DFT results

Task: estimate the HSE06 hybrid DFT result for Na3Y3TeS8 (R-3m).
Answer: calculated band gap 2.5 eV

Task: estimate the HSE06 hybrid DFT result for EuHf$_2$N$_3$ (P$\bar{3}$m1).
Answer: calculated band gap 0.0 eV

Q: What does HSE06 hybrid DFT give for a nanosheet of ordered Sn$_{0.5}$Ge$_{0.5}$SSe (P2$_1$/m) (3-layer-thick film)?
A: The calculated band gap is 1.1 eV.

Task: estimate the r2SCAN meta-GGA result for MgCoAu2B (P4/mmm) (on the lattice of MgCoCu2B).
Answer: calculated band gap 0.0 eV